DFT results

Compound; Method; Remark; Result
Cd on amorphous Al2O3; DFT-r2SCAN; "a learned potential made the glass; this method failed a lab check: effective work function on HfO₂"; effective work function 3.792 eV
Ba3Ta/amorphous silica gate stack; DFT-r2SCAN; a learned potential made the glass; "effective work function 2.774 eV; work function of the metal surface exposed by separating the interface 2.259 eV"
CoRu/amorphous zirconia gate stack; DFT-r2SCAN; "a learned potential made the glass; this method failed a lab check: effective work function on HfO₂"; effective work function 4.514 eV
Ni3Re on amorphous SiO2; DFT-r2SCAN; a learned potential made the glass; "effective work function 4.394 eV; work function of the metal surface exposed by separating the interface 4.503 eV; ideal work of separation with unrelaxed surfaces 0.769 J/m2"